compound & symmetry & theory & theoretical VBM–CBM gap [eV] & experiment \\
\hline
Si & P3121 & hybrid DFT (HSE06) & 1.8 & Si (phase not stated): band gap = 1.12 eV (near room temperature) \\
Hg2PCl & P3m1 & DFT (LDA) & 0.0 & - \\